Simulation summary

tetragonal platinum nickel silicide PtNiSi [No. 131]
functional: PBEsol+DMFT
Sommerfeld constant: 3.123 mJ/(mol K²)

VCuIn [P4/nmm]
functional: PBEsol+DMFT
Sommerfeld constant: 4.587 mJ/(mol K²)

tetragonal Sr-Pt-Cu-Al compound SrPt2CuAl [No. 119]
functional: r2SCAN meta-GGA
energy above hull (E_hull): 94 meV/atom
cohesive energy: 4.88 eV atom⁻¹
total density of states (TDOS) at E_F: 0.42 per eV per atom
unrenormalised electronic heat capacity coefficient: 5.00 mJ/(mol K²)
volumetric mass density: 9.84 g/cm³
formation energy with SOC: -0.721 eV atom⁻¹

CuAg [Pmmn]
functional: r2SCAN meta-GGA
frequency of the lowest Γ-point optical mode (negative values denote imaginary frequencies): 83.99 cm-1
mean coefficient of linear thermal expansion at T = 300 K: 19.48 ppm/°C
Grüneisen parameter at 300 K: 2.635
constant-pressure heat capacity at 300 K: 50.82 J/(mol K)
third-law entropy at 298.15 K: 79.52 J/(mol K)

cubic Zr-Zn-Bi compound Zr6ZnBi [No. 200]
functional: r2SCAN meta-GGA
energy above hull (E_hull): 92 meV/atom
cohesive energy: 4.92 eV atom⁻¹
total density of states (TDOS) at E_F: 0.94 per eV per atom
unrenormalised electronic heat capacity coefficient: 17.68 mJ/(mol K²)
volumetric mass density: 7.76 g/cm³
formation energy with SOC: -0.166 eV atom⁻¹

monoclinic Mg-Ru-Ir-Zn compound Mg2RuIrZn2 [No. 6]
functional: PBEsol+DMFT
Sommerfeld constant: 17.670 mJ/(mol K²)

hexagonal Ti-Au-Sn compound TiAuSn [No. 186]
functional: r2SCAN meta-GGA
energy above hull (E_hull): 112 meV/atom
cohesive energy: 4.05 eV atom⁻¹
total density of states (TDOS) at E_F: 0.28 per eV per atom
unrenormalised electronic heat capacity coefficient: 1.98 mJ/(mol K²)
volumetric mass density: 10.23 g/cm³
formation energy with SOC: -0.279 eV atom⁻¹

tetragonal Sc-W-Ir compound ScWIr6 [No. 123]
functional: r2SCAN meta-GGA
energy above hull (E_hull): 0.0 meV/atom
cohesive energy: 7.43 eV atom⁻¹
total density of states (TDOS) at E_F: 0.45 per eV per atom
unrenormalised electronic heat capacity coefficient: 8.48 mJ/(mol K²)
volumetric mass density: 19.5 g/cm³
formation energy with SOC: -0.572 eV atom⁻¹

orthorhombic barium bismuth niobium oxide BaBi2Nb2O9 [No. 36]
functional: r2SCAN meta-GGA
phonon entropy at 50 K: 38 J/(mol K)
phonon entropy at 100 K: 105 J/(mol K)
phonon entropy at 200 K: 234 J/(mol K)
phonon entropy at 298 K: 337 J/(mol K)
phonon entropy at 600 K: 553 J/(mol K)
phonon entropy at 1000 K: 724 J/(mol K)

orthorhombic Y-Ni-Al-Ga compound YNiAlGa [No. 36]
functional: PBEsol+DMFT
Sommerfeld constant: 3.780 mJ/(mol K²)

orthorhombic vanadium gallium carbide V3GaC [No. 63]
functional: r²SCAN, harmonic, at constant volume
harmonic heat capacity at 298 K by r2SCAN: 100.5 J/(mol K)

cubic Hf4GeC3 [No. 221]
functional: r2SCAN meta-GGA
mean coefficient of linear thermal expansion at T = 300 K: 9.559 ppm/°C
Grüneisen parameter at 300 K: 2.370
constant-pressure heat capacity at 300 K: 171.28 J/(mol K)
third-law entropy at 298.15 K: 207.20 J/(mol K)